beta-Si3N4 (space group P63/m), Si on N's site next to interstitial O by r²SCAN (remark: Si_N–O_i(+1) can rearrange into a lower defect; the host may rearrange around Si_N–O_i(+1); Si_N–O_i can rearrange into a lower defect) → metastable transition level above valence band (+2/+1) 0.29 eV, metastable transition level above valence band (+1/0) 1.77 eV